r²SCAN run on Ga2Ni3Pt4 in C2/m finished: mean field temperature = 166 K, Curie Weiss temperature = 147 K, magnon bandwidth = 313 meV
r2SCAN+U run on Na4NiO8Pd3 in C2/m finished: mean field temperature = 6.5 K, Curie Weiss temperature = -8.1 K
r²SCAN run on Ag3O12Ti4Y in Im-3 finished: mean field temperature = 95 K, Curie Weiss temperature = 95 K, magnon bandwidth = 102 meV
r2SCAN+U+rVV10 run on BrCl2Ti in Amm2 finished: mean field temperature = 619 K, Curie Weiss temperature = -459 K, magnon bandwidth = 361 meV, fastest magnon speed = 160 km/s
r2SCAN+rVV10 run on C10H12Cl2CuO6 in C2/c finished: mean field temperature = 19 K, Curie Weiss temperature = -19 K, magnon bandwidth = 9.9 meV, fastest magnon speed = 11 km/s
r²SCAN run on Ti4Pt2Zn5 in P2/m finished: mean field temperature = 366 K, Curie Weiss temperature = 299 K, magnon bandwidth = 484 meV
r²SCAN run on Fr3KCd2F9 in P-3m1 finished: mean field temperature = 204 K, Curie Weiss temperature = 201 K, magnon bandwidth = 1550 meV